Computed values

In experiments on FeVO4 (P-1), the density is 3650 kg/m³. According to r²SCAN+U, FeVO4 (#30) has an energy above hull of 33 meV/atom and a density of 4.70 g/cm³. According to r²SCAN with spin–orbit coupling, CsCl-type HfRu (remark: The undoped crystal's own electrons and holes change the coefficient by 10 μV/K or more up to 10²¹ per cm³ at 300 K, up to 10²¹ at 600 K and up to 10²¹ at 900 K, and the second set's often at heavier doping and lower temperature too. Those values hang on the overlap, and on giving electrons and holes the same relaxation time) has a undoped conductivity over relaxation time (300 K) of 330 ×10¹⁸ per Ω m s, a undoped conductivity over relaxation time (600 K) of 340 ×10¹⁸ per Ω m s and a undoped conductivity over relaxation time (900 K) of 340 ×10¹⁸ per Ω m s. At the r²SCAN level, rammelsbergite (NiAs2) shows a plasma energy (a) of 3.9 eV, a plasma energy (b) of 3.8 eV and a plasma energy (c) of 4.7 eV. At the r²SCAN level, Ag4Au2In3 (#2) shows an interband ε2 (0.5 eV) of 86, an interband ε2 (0.75 eV) of 54, an interband ε2 (1 eV) of 40, an interband ε2 (1.25 eV) of 28, an interband ε2 (1.5 eV) of 23 and an interband ε2 (2 eV) of 16. According to r²SCAN, Mg15Zr (#187) has a resistivity times mean free path along worst axis of 27.1 ×10⁻¹⁶ Ω m². At the HSE level, a Bi-for-Pb substitution (8-fold site) in ordered Cs1.5Rb0.5CdPb (#6) (1 in 8) shows a calculated widest gap near the Fermi level of 0.366 eV and a calculated gap between filled and empty levels of 0.000 eV. At the r²SCAN with spin–orbit coupling level, electron transport in Bi4GeSe7 (#164) (remark: The undoped crystal's own electrons and holes change the coefficient by 10 μV/K or more up to 10¹⁸ per cm³ at 300 K, up to 10¹⁹ at 600 K and up to 10¹⁹ at 900 K, and the second set's often at heavier doping and lower temperature too. Those values hang on the gap, and on giving electrons and holes the same relaxation time. r2SCAN usually makes a gap too narrow. HSE06 gives these bands a gap of 0.23 eV) shows a highest power factor over relaxation time (300 K) of 1.7 ×10¹⁰ W/(m K² s) and a highest power factor over relaxation time (600 K) of 4.6 ×10¹⁰ W/(m K² s). According to r²SCAN+rVV10, amorphous La61Al39 oxynitride with 5% N (remark: a learned potential made the glass; this method failed its lab check; its conductivities tend to be low) has a Allen-Feldman thermal conductivity at 300 K of 0.749 W/(m K) and a thermal diffusivity at 300 K of 0.351 mm²/s.